crystal, space group, case, experiment, method, remark, result
monoclinic Li2TiSe3, "C2/m, No. 12", -, -, DFT (r2SCAN), -, formation energy per atom -1.4 eV/atom
tetragonal Ti2MoSb, "P4/mmm, No. 123", -, -, DFT (r2SCAN), -, density 7.540 g/cm3; mean distance to the closest neighbouring atom 2.797 Å; cell length a 3.443 Å; cell parameter along the c axis 5.825 Å; average nearest-neighbor distance at the 10-coordinate Mo site 2.820 Å
orthorhombic MgVO3, "Pnma, No. 62", -, -, r²SCAN+U, -, bulk modulus divided by modulus of rigidity 1.72; longitudinal wave speed cL 9.05 km s⁻¹; vt 5.18 km s⁻¹; average sound speed v_avg 5.75 km s⁻¹; Debye temperature TD 808 K; glass limit of κ_lat 2.4 W/mK
ZrS, I41md, "(101) surface, ending in half a plane of S over Zr, from the bulk band edges", -, DFT (r2SCAN), -, surface ionization potential 3.7 eV
AgAlS2 (101) (I-42d)/Ag3AsS4 (010) (Pmn2_1) heterointerface, -, -, -, r²SCAN+rVV10 with HSE06 band edges, -, valence band lineup (AgAlS2 measured from Ag3AsS4) -0.19 eV; conduction band lineup (AgAlS2 measured from Ag3AsS4) 1.41 eV
orthorhombic potassium hexafluorozirconate, "Cmcm, No. 63", -, -, DFT (r2SCAN), -, Zr quadrupolar coupling constant CQ (absolute value) 35.2 MHz; Zr NQR frequency ν_NQR (highest line) 9.67 MHz
Hf2AgZn6, P6/mmm, -, -, DFT (r2SCAN), -, principal component of the electric field gradient at the zinc site -6.79 ×10²¹ V/m²; ηQ(Zn) 0.37; Zn quadrupolar coupling constant CQ (absolute value) 20.0 MHz; Zn NQR frequency ν_NQR (highest line) 5.86 MHz
Cr2Ti4O11, P-1, -, -, r²SCAN+U, -, calculated direct gap Eg^dir 1.78 eV
orthorhombic indium(I) iodide, "Cmcm, No. 63", -, formation enthalpy -27.8 kcal/mol (298 K), HSEsol, -, formation energy per atom -0.5 eV/atom
hexagonal Sc3In4Si2, "P-62m, No. 189", -, -, vdW-DF-cx, -, formation energy per atom -0.3 eV/atom
trigonal Ti3Si5C8, "P3m1, No. 156", -, -, MACE-MPA-0 (machine-learned potential), -, lowest zone-centre optic mode frequency (negative when imaginary) 68.14 1/cm
tetragonal SrLu2S2H4, "I4/mmm, No. 139", +1% axial strain in the [100] direction, -, AM05, doubtful: the gap is so narrow that the bands may be crossed or inverted, calculated energy gap 0.1 eV
cubic MgIn3, "Pm-3m, No. 221", -, -, hybrid DFT (HSE06), -, calculated energy gap 0.0 eV
orthorhombic Co2Al, "Cmcm, No. 63", -, -, DFT (r2SCAN), -, unscreened Drude ħω_p 5.52 eV; lowest unscreened intraband plasma energy over electric-field directions 4.82 eV; lowest plasmon energy 18.10 eV; plasmonic quality factor −ε1/ε2 at 633 nm 0.23; solar absorptance at zero transmittance 39 %; visible light transmission (VLT) through a 10 nm film 31 %
monoclinic Ca2IrP2, "C2/m, No. 12", -, -, DFT (r2SCAN), -, G-modulus 41.5 GPa; Young's modulus 106 GPa; Poisson's ratio ν 0.28; density 5.34 g/cm3; bulk modulus of elasticity 78.4 GPa; AU 0.54
rhombohedral CsPbP, "R3m, No. 160", -, -, TASK, -, calculated energy gap 1.2 eV